formula  space group  case  functional  result
rhombohedral Al8 C3 N4  R3̄m, rhombohedral  (101̄1) slab, Al termination above N, Al, C, Al, N, Al and C  DFT-r2SCAN  work function 3.32 eV
tetragonal Al4 Sc1 Y5  P4/mmm, tetragonal  -  DFT-r2SCAN  interband ε2 at 3 eV 15; interband ε2 at 5 eV 4.2
tetragonal Cl1 O4 Sb2 Sm1  P4/mmm, tetragonal  -  DFT-r2SCAN  atomic volume 16.1 Å3/atom
tetragonal Au5 La8 Rh1  I4̄, tetragonal  -  DFT-r2SCAN  formation energy per atom -0.73 eV/atom